DFT results

formula; symmetry; method; largest atomic moment [μB]; magnetisation [T]; size of the spin polarisation at Fermi level [%]; lead of parallel spins over the best other order [meV per magnetic atom]
tetragonal LaEuNi4P4; P4/mmm; r2SCAN; 6.62; 0.00; 0.0; -9